Simulation summary

formula; space group; case; method; result
orthorhombic BSe; Fmm2, orthorhombic; -; CAM-B3LYP; calculated E_gap 5.8 eV
monoclinic Ag2SrGeSe2S2; C2, monoclinic; -; r2SCAN meta-GGA; "C44 20.3 GPa; C55 16.5 GPa; C66 13.7 GPa; C15 -14.1 GPa; C25 -2.8 GPa; C35 -11.3 GPa"
Sb2Se3S; Cm; -; r2SCAN+D3(BJ); formation energy -0.3 eV atom⁻¹
rhombohedral ordered GeTe0.5Se0.5; R3m, rhombohedral; at 600 K; r2SCAN+rVV10; "median phonon group velocity (heat-carrying modes, κ_max direction) 1.3 km s⁻¹; median relaxation time of heat-carrying phonons along the highest-κ direction 4.0 ps"